At the r2SCAN meta-GGA level, Mg6Pb2Si (Immm) shows a bulk modulus B0 of 47 GPa. According to r2SCAN+rVV10, a TiN(100) (Fm-3m)/DyNiSb(100) (F-43m) junction has a shortest interatomic distance across the interface of 1.87 Å and an interface dipole of -0.824 eV. According to GGA-PBEsol, tetragonal Ag2 Mg1 Si1 Te4 (I-42m) (temperature: 300) has a κ_lat,c (300 K, BTE, PBEsol) of 0.85 W/(m·K). According to r2SCAN+rVV10, a small electron polaron in monoclinic silicon disulfide (SiS2) (P21/c) has an EST of 0.02 eV, a depth of the level below the bottom of the conduction band of 1.08 eV and a distortion energy E_dist of 1.06 eV. According to HSE06 hybrid DFT, monoclinic As1 La2 Se1 (C2/c) (remark: doubtful: it includes the strain energy of another functional's geometry) has an E_form of -2.07 eV atom⁻¹. According to PBEsol with the coupling to phonons, Nb2B2C (R-3m) has an electronic specific heat coefficient γ of 8.61 mJ/(mol K²). At the r2SCAN with HSE06 band edges level, Er at the Sr position (Er_Sr) in rhombohedral As2 Ga2 O7 Sr1 (R32) (in the growth that favours it most) (remark: The perfect crystal gains by a distortion that a defect or a carrier set off in another calculation, so it is probably unstable at 0 K, and these numbers are for the undistorted form) shows a defect formation energy ΔHD,q (q = +1, EF = EV) of -0.29 eV, a defect formation energy ΔHD,q (q = 0, EF = EV) of 2.78 eV and a defect formation energy ΔHD,q (q = -1, EF = EV) of 7.36 eV. At the r2SCAN meta-GGA level, orthorhombic As3 Si1 Zn2 (Imm2) shows a colour parameter L* of 63, a CIELAB a* of 11, a b* value of -1 and a C*ab of 11.